Calculations on YMgZn5 (Pnma) with r2SCAN yield a cell volume (Z = 4) of 474.6 Å³.
Calculations on CsMgBi (P6_3/mmc) with r2SCAN+rVV10 yield a cell volume (Z = 2) of 254.2 Å³.
Calculations on Cu2Al2SSe3 (C2) with LDA yield a cell volume of 321.6 Å³ and a number of formula units Z of 2.
With r2SCAN, we obtain for Pd2PbBi2 (I4/mmm) a cell volume of 234.7 Å³, a number of formula units Z of 2 and a volume per atom of 23.47 Å³.
With r2SCAN+rVV10, we obtain for KTl4Cl5 (Immm) a cell volume of 636.2 Å³ and a number of formula units Z of 2.
With r2SCAN+rVV10, we obtain for Zn3In2F8 (C2/m) a cell volume of 428.2 Å³ and a number of atoms in the cell of 26.
With PET-OMat-S (machine-learned potential), we obtain for Nb2Ir3Co3 (Amm2) a cell volume of 222.0 Å³ and a number of formula units Z of 2.
Calculations on SnPbSi4CGe5 (R3) with r2SCAN yield a cell volume (hexagonal axes) of 770.4 Å³, a number of formula units Z of 3 and a volume per atom of 21.40 Å³.
With r2SCAN, we obtain for YH3 (P6_3cm) a cell volume of 229.4 Å³ and a number of atoms in the cell of 24.
Calculations on YLu2Sc3Pd6 (Immm) with HSE06 yield a cell volume of 466.0 Å³ and a number of formula units Z of 2.
Calculations on ScHf2TiTe2 (C2/m) with r2SCAN+rVV10 yield a cell volume (Z = 4) of 566.9 Å³ and a volume per atom of 23.62 Å³.
With r2SCAN, we obtain for MnZnSb (P2_1/m) a cell volume of 113.5 Å³ and a number of formula units Z of 2.
With PBEsol, we obtain for TaW2CuAl7 (Cm) a cell volume of 328.1 Å³, a number of atoms in the cell of 22 and a volume per atom of 14.92 Å³.
Calculations on TlMoCl4 (P-1) with r2SCAN+rVV10 yield a cell volume (Z = 2) of 292.1 Å³.
Calculations on LuScAl2O6 (Fm-3m) with r2SCAN yield a cell volume (40 atoms) of 386.5 Å³.
With PBEsol, we obtain for B5Al2As3Sb4 (R3m) a cell volume (hexagonal axes) of 764.1 Å³ and a number of formula units Z of 3.